DFT results

Q: What does HSE06 give for Sr5BiNi2O10 (I4/mmm, #139)?
A: The calculated E_g (one spin channel) is 2.13 eV.

Q: What does HSE06 give for CeEuOS2 (P4/nmm, #129)?
A: The calculated E_g (one spin channel) is 2.72 eV.

Q: What does HSE06 give for SrIn(PO4)2 (C2/m, #12)?
A: The calculated E_g (one spin channel) is 6.49 eV.

Task: estimate the HSE06 result for Ni(NO3)3 (Ima2, #46).
Answer: calculated E_g (one spin channel) 4.85 eV

Task: estimate the HSE06 result for Sr2CoRhO6 (C2/m, #12).
Answer: calculated E_g (one spin channel) 3.26 eV

Q: What does HSE06 give for Sr6FeIr2O12 (C2/m, #12)?
A: The calculated E_g (one spin channel) is 3.86 eV.

Q: What does HSE06 give for Rb2KAcF8 (I-4m2, #119)?
A: The calculated E_g (one spin channel) is 9.17 eV.

Q: What does HSE06 give for Sr2ZnNbO6 (P21/c, #14)?
A: The calculated E_g (one spin channel) is 5.48 eV.

Task: estimate the HSE06 result for InV2O5 (Cmcm, #63).
Answer: calculated E_g (one spin channel) 5.63 eV